When MgMnO₆U [P4₂nm] is calculated with r2SCAN+U, the N_V (300 K) is 1.1e+20 cm⁻³, the valence-band separation E_v1 − E_v2 within the VBM spin channel is 0.20 eV and the energy spacing ΔE between the α- and β-spin valence-band tops is 0.05 eV.
When O₆PuRb₃Tl₂ [C2/m] is calculated with r2SCAN meta-GGA, the N_V (300 K) is 1.9e+20 cm⁻³, the valence-band separation E_v1 − E_v2 within the VBM spin channel is 0.03 eV and the energy spacing ΔE between the α- and β-spin valence-band tops is 0.06 eV.
When B₂CaNbO₆ [R-3] is calculated with r2SCAN meta-GGA, the N_V (300 K) is 8.3e+20 cm⁻³.
When AcCr₂O₈Y [F222] is calculated with r2SCAN+U, the N_V (300 K) is 9.3e+20 cm⁻³, the valence-band separation E_v1 − E_v2 within the VBM spin channel is 0.04 eV and the energy spacing ΔE between the α- and β-spin valence-band tops is 2.07 eV.
When Gd₃LaO₁₆V₄ [C222] is calculated with r2SCAN meta-GGA, the N_V (300 K) is 5.8e+20 cm⁻³, the valence-band separation E_v1 − E_v2 within the VBM spin channel is 0.00 eV and the energy spacing ΔE between the α- and β-spin valence-band tops is 0.00 eV.